Calculated properties

We ran HSEsol on Tl₂CdGeTe₄ in I4̄2m, no. 121 and found that its unit cell volume (16 atoms) is 493.6 Å³ and its volume per atom is 30.85 Å³.

We ran SevenNet-0 (machine-learned potential) on BaMgAs2 in P-6m2 and found that its unit cell volume (4 atoms) is 113.4 Å³ and its volume per atom is 28.35 Å³.

We ran PBEsol on Ga₃AlN₂As₂ in Cm, no. 8 and found that its unit cell volume is 258.1 Å³ and its number of formula units Z is 2.

We ran LDA on MoO₃ in Pm3̄m, no. 221 and found that its unit cell volume (4 atoms) is 53.34 Å³ and its volume per atom is 13.34 Å³.

We ran TM on Ta₄C₃P in R3̄m, no. 166 and found that its unit cell volume (hexagonal axes, 24 atoms) is 293.4 Å³.

When LaSc₂N₃ in P3, no. 143 is calculated with r2SCAN, the unit cell volume is 1010 Å³ and the number of formula units Z is 12.

We ran r2SCAN on NaLaO₂ in R3̄m, no. 166 and found that its unit cell volume (hexagonal axes, 24 atoms) is 372.2 Å³.

When NbRu₈ in I4/mmm, no. 139 is calculated with OFR2, the unit cell volume (18 atoms) is 250.4 Å³ and the volume per atom is 13.91 Å³.

When TlCdVBr₆ in C2, no. 5 is calculated with r²SCAN+U+rVV10, the unit cell volume is 574.7 Å³ and the number of atoms in the cell is 18.

We ran OFR2 on Cu₂AlSi₂ in P3̄m1, no. 164 and found that its unit cell volume is 72.59 Å³ and its number of atoms in the cell is 5.

We ran r²SCAN+D3(BJ) on Ta2NbSi2 in P4/mbm and found that its unit cell volume is 155.0 Å³ and its number of formula units Z is 2.

We ran r²SCAN+rVV10 on SnGeSTe in Pm, no. 6 and found that its unit cell volume is 212.2 Å³, its number of formula units Z is 2 and its volume per atom is 26.53 Å³.

We ran PBEsol on PtCu in P6̄m2, no. 187 and found that its unit cell volume is 27.01 Å³, its number of atoms in the cell is 2 and its volume per atom is 13.51 Å³.

We ran HISS on MgSnCu4 in F-43m and found that its unit cell volume (24 atoms) is 349.3 Å³.

When beta-Ga₂O₃ is calculated with SevenNet-l3i5 (machine-learned potential), the unit cell volume (20 atoms) is 219.2 Å³ and the volume per atom is 10.96 Å³.

When WMoSe₄ in P6̄m2, no. 187 is calculated with optB88-vdW, the unit cell volume is 128.1 Å³ and the number of formula units Z is 1.

When LaSc₂NSe₂ in P3̄m1, no. 164 is calculated with r2SCAN, the unit cell volume is 114.4 Å³ and the number of atoms in the cell is 6.

When ScSn₂NbO₆ in Amm2, no. 38 is calculated with MACE-MPA-0 (machine-learned potential), the unit cell volume (Z = 2) is 296.6 Å³ and the volume per atom is 14.83 Å³.

We ran PBEsol on InBNP in P3m1, no. 156 and found that its unit cell volume (4 atoms) is 54.83 Å³.

We ran PBEsol on Ir5CuAl4 in P4/mmm and found that its unit cell volume (10 atoms) is 132.4 Å³.

When TiP₄ in C2/m, no. 12 is calculated with PET-OMat-S (machine-learned potential), the unit cell volume (10 atoms) is 172.5 Å³.

When Cs₂LiInCl₆ in R3̄m, no. 166 is calculated with PBEsol, the unit cell volume (hexagonal axes, Z = 6) is 1642 Å³ and the volume per atom is 27.36 Å³.

We ran HISS+SOC on NbPt in Pmma and found that its unit cell volume is 63.56 Å³ and its number of formula units Z is 2.

We ran PBEsol on Cu2ZnSnS4 in P-42m and found that its unit cell volume is 155.5 Å³, its number of atoms in the cell is 8 and its volume per atom is 19.44 Å³.

When simple cubic Sb is calculated with PET-MAD-S 1.6 (machine-learned potential), the unit cell volume (1 atom) is 29.27 Å³.

We ran EAM (force field) on PtNiAl₂ in Fm3̄m, no. 225 and found that its unit cell volume (Z = 4) is 220.2 Å³.

We ran r2SCAN on Zn₂CdHg₃O₆ in P1, no. 1 and found that its unit cell volume is 181.5 Å³ and its number of formula units Z is 1.

We ran PET-OMat-S (machine-learned potential) on Ga₂AlB₂N₅ in R3m, no. 160 and found that its unit cell volume (hexagonal axes) is 275.2 Å³, its number of formula units Z is 3 and its volume per atom is 9.174 Å³.

We ran r2SCAN on HfNbLiCuSn₄ in Pmm2, no. 25 and found that its unit cell volume is 155.3 Å³ and its number of atoms in the cell is 8.

When MnSc₈Al₇F₄₈ in P1̄, no. 2 is calculated with r2SCAN, the unit cell volume is 846.7 Å³, the number of atoms in the cell is 64 and the volume per atom is 13.23 Å³.

When AgInSb in Fmmm, no. 69 is calculated with r2SCAN (remark: doubtful: it relaxed to a cell whose proportions differ from the given one's by over 8%), the unit cell volume (Z = 8) is 579.3 Å³.

We ran PBEsol on Ag₃NbS₃Se in R3m, no. 160 and found that its unit cell volume (hexagonal axes, 24 atoms) is 636.0 Å³ and its volume per atom is 26.50 Å³.